DFT results

With DFT-r2SCAN, we obtain for Li6NBr3 (#225) a density of 2.73 g/cm³.
Calculations on Mg2CuPt3Zn6 (Imm2) with DFT-r2SCAN yield a density of 9.552 g/cm³, a mean distance to the nearest neighbour of 2.585 Å, a lattice constant a of 5.038 Å, a lattice constant b of 8.551 Å, a lattice constant c of 8.794 Å and a mean distance from Pt to its 6 nearest neighbours of 2.585 Å.
With DFT-r2SCAN, we obtain for B3AsP2 (#9) a density of 3.81 g/cm³, an energy above competing phases of 15 meV/atom and a cohesive energy of 5.05 eV/atom.
With DFT-r2SCAN, we obtain for Sc3MgSi (#140) a density of 2.88 g/cm³, an energy above competing phases of 125 meV/atom, a cohesive energy of 4.02 eV/atom and a states at Fermi level of 0.75 per eV per atom.
Calculations on Li2CaTe2 (#164) (spin polarization neglected) with DFT-r2SCAN yield a density of 3.84 g/cm³ and a cohesive energy of 3.44 eV/atom.
With DFT-r2SCAN, we obtain for Rh4Pd2Sn2B (#139) a density of 11 g/cm³.
Calculations on La2YO4 (#166) with DFT-r2SCAN yield a density of 6.42 g/cm³, a cohesive energy of 6.71 eV/atom and a states at Fermi level of 0.322 per eV per atom.
With DFT-r2SCAN, we obtain for VCrGaN (#62) a density of 6.63 g/cm³, an energy above competing phases of 77 meV/atom, a cohesive energy of 4.61 eV/atom and a states at Fermi level of 0.51 per eV per atom.
Calculations on non-crystalline Si0.86Al0.08Ti0.06OxNy (N/(N+O) = 0.29) with a learned potential yield a density of 2.592 g/cm³, a number density of 76.156 atoms/nm³ and a mean coordination of the cations of 4.043.
With r2SCAN+U, we obtain for Sr4V4O11 (#6) a density of 5.13 g/cm³ and an energy above competing phases of 31 meV/atom.
With DFT-r2SCAN, we obtain for Ti2Ni3 (#12) a density of 7.209 g/cm³, a mean distance to the nearest neighbour of 2.466 Å, a lattice constant a of 8.182 Å, a lattice constant b of 3.582 Å, a lattice constant c of 5.838 Å and a β of the conventional cell of 133.0 °.
Calculations on Mg15Hf15VRuB64 (P6/mmm) with DFT-r2SCAN yield a density of 6.94 g/cm³, an energy above competing phases of 38 meV/atom, a cohesive energy of 6.09 eV/atom and a states at Fermi level of 0.13 per eV per atom.
With r2SCAN+U, we obtain for Sr2Co2O5 (Pnma) a density of 5.17 g/cm³ and an energy above competing phases of 1 meV/atom.
Calculations on YB2C2 (P4/mbm) with DFT-r2SCAN yield a density of 4.38 g/cm³, an energy above competing phases of -43 meV/atom, a cohesive energy of 6.87 eV/atom and a states at Fermi level of 0.18 per eV per atom.
With DFT-r2SCAN, we obtain for SrScIO6 (#149) a density of 4.53 g/cm³, an energy above competing phases of -42 meV/atom and a cohesive energy of 4.77 eV/atom.
With DFT-r2SCAN, we obtain for TaCuSe2 (#186) a density of 8.954 g/cm³, a mean distance to the nearest neighbour of 2.413 Å, a lattice constant a of 3.530 Å, a lattice constant c of 13.83 Å and a mean distance from the Ta site to its 7 nearest neighbours of 2.673 Å.